Computed values

[r²SCAN] Rb2HgF8 (C2/m): distance to the convex hull = 28 meV/atom, E_coh = 2.44 eV per atom, crystal density = 4.27 g cm⁻³, ΔH_f (incl. SOC) = -1.637 eV per atom
[r²SCAN+rVV10] TlBa3US6 (R-3c): distance to the convex hull = 0.0 meV/atom, E_coh = 5.03 eV per atom, crystal density = 5.43 g cm⁻³, ΔH_f (incl. SOC) = -1.985 eV per atom
[r²SCAN+U] Mg6ZnFeO8 (Cmmm): distance to the convex hull = 20 meV/atom, crystal density = 4.32 g cm⁻³
[r²SCAN+rVV10] Er(OH)2Cl (P2_1/m) (remark: 4f levels left out): distance to the convex hull = 0.0 meV/atom, crystal density = 5.78 g cm⁻³
[r²SCAN] Co2ZnSi (P4/mmm): distance to the convex hull = 0.0 meV/atom, E_coh = 4.17 eV per atom, crystal density = 8.05 g cm⁻³
[r²SCAN] NaCaBeSi2O6F (P2_12_12_1): distance to the convex hull = 0.0 meV/atom, E_coh = 6.00 eV per atom, crystal density = 2.98 g cm⁻³ [lab value: density = 2.96 g/cm³ (leucophanite, measured specific gravity)]
[r²SCAN+rVV10] MgH2Cl2 (C2/m): distance to the convex hull = 8 meV/atom, E_coh = 3.15 eV per atom, crystal density = 1.72 g cm⁻³
[r²SCAN+rVV10] C9H6INO (P2_1/c): distance to the convex hull = 395 meV/atom, E_coh = 5.09 eV per atom, crystal density = 2.22 g cm⁻³, ΔH_f (incl. SOC) = 0.052 eV per atom
[r²SCAN+rVV10] Li3LuBr6 (C2): distance to the convex hull = 1 meV/atom, E_coh = 3.70 eV per atom, crystal density = 4.47 g cm⁻³
[r²SCAN] IrPTe (Pbca): distance to the convex hull = 36 meV/atom, E_coh = 4.81 eV per atom, crystal density = 10.25 g cm⁻³, ΔH_f (incl. SOC) = -0.534 eV per atom
[r²SCAN+U] NiVAsO6 (P-31c): distance to the convex hull = 76 meV/atom, crystal density = 5.25 g cm⁻³
[r²SCAN] Na2PuSe2S (C2/m): distance to the convex hull = 3 meV/atom, E_coh = 3.84 eV per atom, crystal density = 5.32 g cm⁻³, ΔH_f (incl. SOC) = -1.615 eV per atom